With MACE-MPA-0 (machine-learned potential), we obtain for Ni2AuCu8 (001) [C2/m, monoclinic] (5.5 Å film) a surface energy of 1.89 J/m².

With r²SCAN+rVV10, we obtain for C18H6Ca3O12 (10-14) [R-3, rhombohedral] (terminated by O (out of CaO) over HCO (out of H2C4O), a half layer of C4O2, HC3 (out of H2C4O), Ca (out of CaO) and 2 C) a surface energy of 0.56 J/m².